First-principles data

Crystal, Space group, System, Theory, Remark, Result
YNiPdSn, F-43m, -, r2SCAN meta-GGA, -, "ħω_p (intraband, unscreened) 4.12 eV; first (lowest) plasmon energy 13.10 eV; Q_LSP (−ε′/ε″) at 633 nm 0.27; solar energy absorption of an opaque layer 44 %; daylight transmission at 10 nm thickness 34 %; mean imaginary part of the interband dielectric function from 800 to 2500 nm 31"
triclinic C13H12N4O9S, #2, -, r²SCAN+rVV10, -, Bader partial charge averaged over C sites 0.25 e; Bader partial charge averaged over H sites 0.33 e; Bader partial charge averaged over O sites -0.94 e; Bader partial charge averaged over N sites -0.49 e; Bader partial charge averaged over S sites 3.21 e
TaBrCl4, P-1, -, r²SCAN+rVV10, -, EFG tensor eigenvalue V_zz for Ta -26.0 ×10²¹ V/m²; EFG asymmetry parameter η at the Ta site 0.54; absolute value of the nuclear quadrupole coupling constant of tantalum 1991 MHz; highest nuclear quadrupole resonance frequency of tantalum 414 MHz; EFG tensor eigenvalue V_zz for Br -29.1 ×10²¹ V/m²; EFG asymmetry parameter η at the Br site 0.24
cubic NiRhZn2, #225, -, r2SCAN meta-GGA, "metallic, and in good metals electrons carry most of the heat", carrier thermal conductivity LσT at room temperature calculated with PBEsol 170 W/m-K; bulk modulus divided by modulus of rigidity 2.62; v_l 5.34 km/s; transverse wave speed c_T 2.69 km/s; Debye sound velocity v_D 3.02 km/s; θ_Debye 387 K; minimum phonon thermal conductivity 1.1 W/m-K
CoTiO3, R-3, -, r2SCAN meta-GGA, -, K_0 197 GPa
TaPt6Zn, P4/mmm, -, r2SCAN meta-GGA, -, K_0 254 GPa
triclinic Pd6CuAuIn2, #2, "+1.6% biaxial strain in the (001) plane, other dimensions held", HSEsol+SOC, -, D(E) averaged from about 0.4 eV below to about 0.4 eV above E_F 0.291 states/eV per atom
Pt_Ni at the NiSi(010)/Si(001) interface, -, 1.69×10¹⁴ per cm², HSE06 hybrid DFT, an idealized interface; the same calculation in r2SCAN failed its lab check, "electron injection barrier at the contact 0.69 eV; φ_B,p 0.46 eV"